Compound & Space group & Theory & Result \\
\hline
BaRhGe2 & Cmcm, #63 & DFT (r2SCAN) & volume of the conventional unit cell 365.3 Å³; number of atoms in the cell 16 \\
NaMoRe2O6 & P-1, #2 & DFT (r2SCAN) & volume of the conventional unit cell (Z = 4) 469.2 Å³; volume per atom 11.73 Å³ \\
YScAl2O6 & P-3m1, #164 & SevenNet-l3i5 (machine-learned potential) & volume of the conventional unit cell (Z = 1) 113.1 Å³ \\
MgPd2CuGa2 & P-3m1 & DFT (r2SCAN) & volume of the conventional unit cell 87.24 Å³; number of atoms in the cell 6 \\